DFT results

Ir3Ge7 [Im-3m] was studied in r2SCAN meta-GGA, where its crystallographic density Dx equals 10.93 g/cm^3, its energy relative to competing phases equals 10 meV/atom, its E_coh equals 5.08 eV/atom and its electronic density of states at the Fermi level N(EF) equals 0.07 per eV per atom.
Within r2SCAN+rVV10, NbMo2O8 [C2/m] is found to have a crystallographic density Dx of 4.10 g/cm^3, an energy relative to competing phases of 91 meV/atom, an E_coh of 6.07 eV/atom and an electronic density of states at the Fermi level N(EF) of 0.29 per eV per atom.
amorphous germanium-tellurium-sulfur (27 at.% Ge, 23 at.% Te and 50 at.% S) was studied in r2SCAN+rVV10 (remark: a learned potential made the glass), where its mass density ρm equals 3.51 g/cm^3.
Experimentally, Al2O3 (hexagonal, R-3c) has a density of 4 g/cm³. Experimentally, Al2O3 (phase not stated) has a cohesive energy of 6.386 eV per atom (heats of formation). Within r2SCAN meta-GGA, Al2O3 [Cm] is found to have a crystallographic density Dx of 3.35 g/cm^3, an energy relative to competing phases of 41 meV/atom and an E_coh of 6.41 eV/atom.
Within r2SCAN+rVV10, amorphous In13.1Ga10.3Sn8.7Zn7.6O60.2 (remark: a learned potential made the glass) is found to have a mass density ρm of 6.22 g/cm^3.
HfIr3B4 [P6_3/m] was studied in r2SCAN meta-GGA, where its crystallographic density Dx equals 15.20 g/cm^3, its energy relative to competing phases equals 20 meV/atom, its E_coh equals 7.12 eV/atom and its electronic density of states at the Fermi level N(EF) equals 0.29 per eV per atom.
Within DFT (PBEsol), BaMg2LaMn [P4/mmm] is found to have a crystallographic density Dx of 4.423 g/cm^3, a lattice constant a of 5.371 Å and a mean bond length between the Mn site and its 6 nearest neighbours of 2.614 Å.
Within r2SCAN meta-GGA, ScMoO4 [P2/c] is found to have a crystallographic density Dx of 5.04 g/cm^3 and an E_coh of 6.31 eV/atom.